DFT results

Crystal  Symmetry  Case  Functional  Remark  Work function [eV]
tetragonal Cu3AsSe4(102) surface  No. 121  outermost layer Cu3AsSe4, subsurface Cu3AsSe4  r²SCAN  -  5.36
cubic Mg24Er5(100) surface  No. 217  outermost layer 4 Mg, subsurface 4 Mg and 2 Er  r²SCAN  -  3.67
cubic tricopper silicide(111) surface  No. 221  4.2 Å thick film  HSE03  doubtful  4.61
Ca2Mn3CuGe4  P-4m2  (001) surface, ending in Ca over Ge and MnCu  r²SCAN  -  2.44
Y2Co3Si  R-3m  (10-11) surface, no spin  GGA-PBEsol  -  3.07
orthorhombic RuTb4Te(100) surface  No. 62  -  r²SCAN  -  2.85
tetragonal iron trialuminide(211) surface  No. 123  -  r²SCAN  -  4.18
U2Ti  P6/mmm  (10-10) surface, ending in U over Ti  r²SCAN  -  3.19
Rh2ZnGe  Fm-3m  (110) surface, 8.4 Å film  HSE  -  4.78
monoclinic Al7Au4Y3(001) surface  No. 12  -  r²SCAN  -  4.13
Y4Ga2O  I4/mmm  (100) surface, 11.2 Å film  r²SCAN  -  3.02
orthorhombic Zr5Sb3(010) surface  No. 62  outermost layer Sb, subsurface Zr  r²SCAN  -  4.05
tetragonal Pt3MnLa2Si4(001) surface  No. 115  outermost layer Si, subsurface MnPt, Si and La  r²SCAN  -  4.85
rhombohedral AlPd6(11-20) surface  No. 166  -  r²SCAN  -  4.97
monoclinic Sc8C2N3(20-1) surface  No. 12  outermost layer Sc4C2N, subsurface Sc4N2  r²SCAN  -  2.97
heideite (Ti2FeS4)  -  (001)-oriented surface, outermost layer S, subsurface Ti  r²SCAN  -  4.61
GaZnPdRh  -  (110) thin film, with a thickness of about 8 Å  BLYP  -  4.50
cubic Ru2Mg3(100) surface  No. 213  outermost layer Mg, subsurface Ru  r²SCAN  -  3.84
orthorhombic IrFeEr(001) surface  No. 74  -  r²SCAN  -  3.45
MgPd2Sn2  P-3m1  (01-12) surface  r²SCAN  -  4.41
hexagonal VCaGe3(10-10) surface  No. 194  21.3 Å thick film  DFT-LDA  -  4.09
epsilon-Ti2N  P42/mnm  (110) surface  r²SCAN  -  3.60
orthorhombic Zr3S(010) surface  No. 63  outermost layer S, subsurface 2 Zr  r²SCAN  -  3.58
monoclinic NiZr2P(10-1) surface  No. 11  outermost layer 2 Zr, subsurface NiP  r²SCAN  -  3.05